First-principles data

According to r2SCAN, MgIn2Ga (I-4m2) has a volume of the unit cell (8 atoms) of 178.2 Å³.

According to r2SCAN, TaNbO5 (Pmc21) has a cell volume V (14 atoms) of 241.4 Å³.